Na3Fe2IrAs3 (space group Pmmn) by DFT (r2SCAN) => total magnetic moment 0.00 μB per formula unit
Ti3Mn4Cr (space group Im-3m, #229) by PBEsol+SOC (remark: doubtful; another spin order may be lower) => net moment 0.94 μB/formula unit
Hf2MoNbO8 (space group Amm2, #38) by revTPSS (remark: another spin order may be lower) => magnetic moment per formula unit 1.00 μB
Heusler MnCo2Ge by hybrid DFT (HSE06) => total spin moment per formula unit 5.53 μB
Sr2YbPt2 (space group P-3m1, #164) by DFT (r2SCAN) => net magnetisation per formula unit 0.00 μ_B
Li4MnCo3O8 (space group R-3m, #166) by optB86b-vdW+U (remark: doubtful: the run may have ended in a false, metastable or unconverged electronic or spin state; another spin order may be lower) => net magnetic moment 13.41 μB per formula unit
IrCu2Zn (space group P4/nmm, #129) by DFT (r2SCAN) => net moment per formula unit 0.00 μB
La2Mg2Zn2HfWO12 (space group P2/c, #13) by DFT (r2SCAN) => total spin moment per formula unit 0.00 μB